Computed values

Task: estimate the r2SCAN+rVV10 result for ZnGaAlTe3Se [P1].
Answer: bulk modulus 39 GPa

Task: estimate the r²SCAN result for Zr6MnRu3Zn2O2 [R-3m, #166].
Answer: bulk modulus 169 GPa